Calculated properties

Pb<sub>2</sub>FeNbO<sub>6</sub> [#123] was studied in PBEsol (remark: another spin order may be lower), where its total magnetization equals 3.33 μB per formula unit.
Within r2SCAN, melilite-type Ca<sub>2</sub>CoSi<sub>2</sub>O<sub>7</sub> is found to have a total magnetization of 0.00 μB per formula unit.
SrNb<sub>2</sub>O<sub>4</sub> [#14] was studied in r2SCAN, where its total magnetization equals 0.00 μB per formula unit.
Sc<sub>3</sub>ZrSn [#11] was studied in r2SCAN, where its total magnetization equals 0.00 μB per formula unit.
Cr<sub>2</sub>Bi<sub>3</sub> [#14] was studied in r2SCAN+rVV10, where its total magnetization equals 0.06 μB per formula unit.
Within r2SCAN+rVV10, InN [F-43m] is found to have a total magnetization of 0.00 μB per formula unit.
Within BEEF-vdW, Ru<sub>2</sub>Ag<sub>2</sub>Co [#160] (remark: another spin order may be lower) is found to have a total magnetization of 1.45 μB per formula unit.
EuCuTeF [#129] was studied in HSE06, where its total magnetization equals 7.0 μB per formula unit.
Ti3O [P63/mmc] was studied in r2SCAN, where its total magnetization equals 0.00 μB per formula unit.
Within r2SCANh, AuBe5-type ZrNi<sub>5</sub> is found to have a total magnetization of 1.99 μB per formula unit.
BeGaSiN<sub>3</sub> [#4] was studied in HSE06, where its total magnetization equals 0.00 μB per formula unit.
Ni<sub>3</sub>PO<sub>7</sub> [#160] was studied in PBE+U, where its total magnetization equals 0.00 μB per formula unit.
NaTiHg [#129] was studied in r2SCAN, where its total magnetization equals 0.00 μB per formula unit.
Within PBE+U, Eu<sub>5</sub>Ag<sub>19</sub>B<sub>6</sub> [#191] (remark: another spin order may be lower) is found to have a total magnetization of 36.63 μB per formula unit.
Within r2SCAN, AgP<sub>3</sub>H<sub>6</sub> [#24] is found to have a total magnetization of 0.00 μB per formula unit.
Within r2SCAN+D4, HCl (hydrogen chloride) [#198] is found to have a total magnetization of 0.00 μB per formula unit.
Within r2SCAN+rVV10, TiTeS [#156] is found to have a total magnetization of 0.00 μB per formula unit.
Within CAM-B3LYP, Cs<sub>2</sub>LiMnH<sub>6</sub> [#164] (remark: other calculations of this phase find no net moment) is found to have a total magnetization of 2.0 μB per formula unit.
Within r2SCAN0, Ba<sub>24</sub>TiSi<sub>7</sub>O<sub>40</sub> [#119] is found to have a total magnetization of 0.00 μB per formula unit.
Within r2SCAN, Pb<sub>2</sub>MnI<sub>6</sub> [#162] (remark: other calculations of this phase find no net moment) is found to have a total magnetization of 5.00 μB per formula unit.
NpF<sub>4</sub> (neptunium tetrafluoride) [#221] was studied in r2SCAN (remark: the magnetic order is undecided), where its total magnetization equals 1.0 μB per formula unit.
Within r2SCAN, PbBiVO<sub>5</sub> [#2] is found to have a total magnetization of 0.00 μB per formula unit.
Within MS0, Fe<sub>3</sub>Sn<sub>2</sub> [#166] is found to have a total magnetization of 6.61 μB per formula unit.
ScIn<sub>3</sub>Se<sub>6</sub> [#146] was studied in r2SCAN+rVV10, where its total magnetization equals 0.00 μB per formula unit.